Calculated properties

Boltzmann equation in r²SCAN+rVV10, with Zn's mass set to 112.4 predicts that ZnSiSb2 (I-42d) (temperature: 300, mass of: Zn, mass: 112.4) has a wave-like tunneling fraction of the lattice thermal conductivity at 300 K from the Boltzmann transport equation in r2SCAN with the mass of one element altered of 1.01 %, a four-phonon contribution to the total scattering rate of heat-carrying phonons at 300 K with one element's mass modified (BTE, r2SCAN) of 12.2 %, a phonon mean free path at 50% cumulative lattice thermal conductivity at 300 K (BTE, r2SCAN, one element's mass changed) of 279.6 nm, a lattice thermal conductivity along the a axis at 300 K from the Boltzmann transport equation in r2SCAN with the atomic mass of one element changed of 12.57 W/(m·K), a κl,b (300 K, BTE, r2SCAN, mass substitution on one element) of 12.57 W/(m·K) and a lattice thermal conductivity along the c axis at 300 K (BTE, r2SCAN, one element's mass modified) of 11.70 W/(m·K).

Boltzmann equation in r²SCAN, with Po's mass set to 127.6 gives zinc blende BePo (F-43m) (temperature: 300, mass of: Po, mass: 127.6) a wave-like tunneling fraction of the lattice thermal conductivity at 300 K from the Boltzmann transport equation in r2SCAN with the mass of one element altered of 0.16 %, a four-phonon contribution to the total scattering rate of heat-carrying phonons at 300 K with one element's mass modified (BTE, r2SCAN) of 25.2 %, a phonon mean free path at 50% cumulative lattice thermal conductivity at 300 K (BTE, r2SCAN, one element's mass changed) of 255.0 nm, a lattice thermal conductivity along the a axis at 300 K from the Boltzmann transport equation in r2SCAN with the atomic mass of one element changed of 95.17 W/(m·K), a κl,b (300 K, BTE, r2SCAN, mass substitution on one element) of 95.17 W/(m·K) and a lattice thermal conductivity along the c axis at 300 K (BTE, r2SCAN, one element's mass modified) of 95.17 W/(m·K).